Simulation summary

formula; space group; system; theory; result; measured
Sb2Se3; No. 62; two-dimensional crystal, number of layers: 2; PET-MAD-S 1.6+D3(BJ) (machine-learned potential); cleavage energy 0.43 J/m2; -
vacancy-ordered double perovskite Cs2SnCl6; No. 225; -; DFT (PBEsol); highest zone-centre vibration of the computed cell 292.4 cm⁻¹; -
Pt5HgAs; No. 123; -; DFT (r2SCAN); "density 17.93 g/cm³; energy above competing phases 23 meV/atom; cohesive energy 4.67 eV/atom; states at Fermi level 0.39 per eV per atom"; -
CsBaNb2Se6; P-6m2; -; r2SCAN+rVV10; "density 5.60 g/cm³; energy above competing phases 31 meV/atom; cohesive energy 4.63 eV/atom; states at Fermi level 0.15 per eV per atom"; -
SrYbSb; No. 139; -; DFT (r2SCAN); "shear modulus 26.6 GPa; Young's modulus 64 GPa"; -
SrPbSb2; No. 123; wavelength: 532, thickness: 10; DFT (PBEsol); "chroma C* 6; share of sunlight that a flat surface absorbs 24 %; transmittance of daylight through a film 10 nm thick 23 %; width of the hyperbolic range of photon energy 0.00 eV; contrast of the reflectance between polarisations at 532 nm 3 points"; -
AlF3; No. 65; -; DFT (r2SCAN); calculated band gap 8.66 eV; AlF3 (R-3c): band gap = 11.0 eV (approximate value)
La3ThO; No. 221; NSP calculation; DFT (r2SCAN); "density 8.03 g/cm³; cohesive energy 5.28 eV/atom; states at Fermi level 1.185 per eV per atom"; -